Calculated properties

r²SCAN+rVV10 predicts that K<sub>5</sub>CuTeS<sub>2</sub> [P4/mmm, No. 123] has a unit-cell volume of 358.7 Å³ and a number of formula units Z of 1.